Calculated properties

Calculations on a (101)-oriented La2Rh3Al5 surface in Ibam with r²SCAN yield a surface energy of 1.26 J/m².
Calculations on a (110)-oriented Fe2Ir surface in C2/m (10.5 Å thin film) with HISS (remark: doubtful: it includes the strain energy of another functional's geometry) yield a surface energy of 2.28 J/m².
With r²SCAN, we obtain for a (10-10)-oriented covellite CuS surface a surface energy of 0.48 J/m².
Calculations on a (10-14)-oriented Pb4SnTe5 surface in R-3m with r2SCAN+rVV10 yield a surface energy of 0.41 J/m².
Calculations on the (100) surface of YRhAg in Cmcm with r²SCAN yield a surface energy of 1.31 J/m².
With PBEsol, we obtain for a (11-20)-oriented HgGeSe surface in P3m1 (3.9 Å thin film) a surface energy of 0.26 J/m².
Calculations on the (001) surface of FeF2 in Pbcn (9.8 Å film) with HSE06 (remark: not the ground state; doubtful: it includes the strain energy of another functional's geometry) yield a surface energy of 0.56 J/m².
Calculations on a (100)-oriented ordered GaAs0.5Sb0.5 surface in Pmn21 (8.3 Å thin film) with PBEsol yield a surface energy of 0.58 J/m².
With PBEsol, we obtain for a (0001)-oriented Ta4AlC3 MAX phase surface a surface energy of 2.43 J/m².
With r²SCAN, we obtain for the (151) surface of FeNi4 in Cmmm a surface energy of 2.24 J/m².
Calculations on a (110)-oriented Ni2TiO4 surface in Fd-3m (terminated by a half layer of NiO2, with NiTiO2 beneath) with r2SCAN+U yield a surface energy of 1.69 J/m².
With r²SCAN, we obtain for a (112)-oriented Pd5GaAs surface in P4/mmm (terminated by 2 Pd, with PdGaAs beneath) a surface energy of 1.29 J/m².